Computed values

PBEsol run on AlSc2Y2N5 (R3m) finished: volume of the unit cell (hexagonal axes) = 355.3 Å³, number of formula units Z = 3, volume per atom = 11.84 Å³
PBE run on ScNb3 (P2/m) finished: volume of the unit cell = 76.21 Å³, number of atoms in the cell = 4
vdW-DF2 run on zinc cyanamide (I-42d) finished: volume of the unit cell (32 atoms) = 451.1 Å³
PBE+D3 run on NaBiS2 (R-3m) finished: volume of the unit cell (hexagonal axes, 12 atoms) = 288.8 Å³, volume per atom = 24.07 Å³
LDA run on Heusler Co2VSi (remark: doubtful) finished: volume of the unit cell (Z = 4) = 171.4 Å³
r2SCAN run on CrLa6O12 (R-3) finished: volume of the unit cell (hexagonal axes, 57 atoms) = 891.5 Å³
r2SCAN+rVV10 run on CdZn4Se5 (I-4) finished: volume of the unit cell = 469.8 Å³, number of formula units Z = 2
GFN1-xTB (tight binding) run on GeSiC (P3m1) finished: volume of the unit cell (6 atoms) = 92.19 Å³